DFT results

r²SCAN, harmonic, at constant volume run on Sc₄Zn₃In (No. 166) finished: harmonic phonon specific heat C_ph at 298 K using the r2SCAN functional = 189.6 J/(mol K)
r²SCAN, harmonic, at constant volume run on K₇Th₆F₃₁ (No. 146) finished: harmonic phonon specific heat C_ph at 298 K using the r2SCAN functional = 986 J/(mol K)
r²SCAN, harmonic, at constant volume run on Zr₂As₃Se (No. 99) finished: harmonic phonon specific heat C_ph at 298 K using the r2SCAN functional = 141.6 J/(mol K)
r²SCAN, harmonic, at constant volume run on BaCuScS₃ (No. 63), element: Ba finished: harmonic phonon specific heat C_ph at 298 K using the r2SCAN functional = 138.6 J/(mol K)
r²SCAN, harmonic, at constant volume run on Ag₂ZnSiS₄ (No. 1) finished: harmonic phonon specific heat C_ph at 298 K using the r2SCAN functional = 176.8 J/(mol K)
r²SCAN, harmonic, at constant volume run on hexagonal Dy₂O₃ finished: harmonic phonon specific heat C_ph at 298 K using the r2SCAN functional = 101.5 J/(mol K); vs observed: Dy2O3 (Ia-3): heat capacity = 111.8 J/(mol K) (300 K)
r²SCAN, harmonic, at constant volume run on Ni₂ZnSi₂ (No. 164) finished: harmonic phonon specific heat C_ph at 298 K using the r2SCAN functional = 111.0 J/(mol K)
r²SCAN, harmonic, at constant volume run on LaRh3Sb2 (Pnma), element: Sb finished: harmonic phonon specific heat C_ph at 298 K using the r2SCAN functional = 144.6 J/(mol K)